| compound | symmetry | functional | unit-cell volume [Å³] | number of atoms in the cell | volume per atom [Å³] |
|---|---|---|---|---|---|
| Al3Cr | I4/mmm, no. 139 | r2SCAN | 236.2 | 16 | 14.76 |